DFT results

amorphous ZrO2, interstitial H | HSE (remark: this method failed its lab check; a learned potential made the glass) | standard deviation over sites of the transition level above valence band (+1/-1) 0.14 eV
amorphous SiNO (atomic ratio Si:N:O = 40:40:20), Cu on the Si site (Cu_Si) | HSE (remark: this method failed its lab check in oxides; a learned potential made the glass) | standard deviation over sites of the transition level above valence band (0/-1) 0.25 eV | standard deviation over sites of the transition level above valence band (-1/-2) 0.56 eV
amorphous ZnSnO3, Li on Zn's site | HSE (remark: this method failed its lab check; a learned potential made the glass) | standard deviation over sites of the transition level above valence band (0/-1) 0.31 eV
amorphous HfO2, S on O's site | HSE (remark: this method failed its lab check; a learned potential made the glass) | standard deviation over sites of the transition level above valence band (+1/0) 0.38 eV | standard deviation over sites of the transition level above valence band (0/-1) 0.23 eV
amorphous SiO (atomic ratio Si:O = 33.3:66.7), Na interstitial (Na_i) | HSE (remark: this method failed its lab check; a learned potential made the glass; HSE06 spreads holes too much in silica) | standard deviation over sites of the transition level above valence band (+1/0) 0.16 eV
amorphous AlO (atomic ratio Al:O = 40:60), Zn on the Al site (Zn_Al) | HSE (remark: this method failed its lab check; a learned potential made the glass) | standard deviation over sites of the transition level above valence band (0/-1) 0.17 eV
amorphous SiNO (atomic ratio Si:N:O = 36.4:18.2:45.5), H on the N site (H_N) | HSE (remark: this method failed its lab check in oxides; a learned potential made the glass; HSE06 spreads holes too much in silica) | standard deviation over sites of the transition level above valence band (+2/+1) 0.62 eV
amorphous LaSiO (atomic ratio La:Si:O = 18.2:18.2:63.6), Re on the Si site (Re_Si) | HSE (remark: this method failed its lab check; a learned potential made the glass) | standard deviation over sites of the transition level above valence band (+3/+2) 0.38 eV | standard deviation over sites of the transition level above valence band (+2/+1) 0.41 eV | standard deviation over sites of the transition level above valence band (+1/0) 0.47 eV | standard deviation over sites of the transition level above valence band (0/-1) 0.51 eV | standard deviation over sites of the transition level above valence band (+2/0) 0.37 eV
amorphous AlMgO (atomic ratio Al:Mg:O = 28.6:14.3:57.1), O vacancy defect (Vac_O) | HSE (remark: this method failed its lab check; a learned potential made the glass) | standard deviation over sites of the transition level above valence band (+2/+1) 0.53 eV | standard deviation over sites of the transition level above valence band (+1/0) 0.30 eV | standard deviation over sites of the transition level above valence band (+2/0) 0.40 eV | standard deviation over sites of the transition level above valence band (0/-2) 0.19 eV
amorphous Sc2O3, electrons trapped by the film itself | HSE (remark: this method failed its lab check; a learned potential made the glass) | standard deviation over sites of the transition level above valence band (0/-1) 0.14 eV | standard deviation over sites of the transition level above valence band (-1/-2) 0.20 eV | standard deviation over sites of the transition level above valence band (0/-2) 0.16 eV
amorphous TeO2, interstitial Na | HSE (remark: this method failed its lab check; a learned potential made the glass; the carrier often lies away from the defect) | standard deviation over sites of the transition level above valence band (+1/0) 0.11 eV
amorphous LaO (atomic ratio La:O = 40:60), Ce on the La site (Ce_La) | HSE (remark: this method failed its lab check; a learned potential made the glass) | standard deviation over sites of the transition level above valence band (+1/0) 0.14 eV
amorphous InGaZnO4, Se on Ga's site | HSE (remark: this method failed its lab check; a learned potential made the glass; often metastable) | standard deviation over sites of the transition level above valence band (+1/0) 0.41 eV
amorphous TaO (atomic ratio Ta:O = 28.6:71.4), B on the Ta site (B_Ta) | HSE (remark: this method failed its lab check; a learned potential made the glass) | standard deviation over sites of the transition level above valence band (0/-1) 0.41 eV | standard deviation over sites of the transition level above valence band (0/-2) 0.25 eV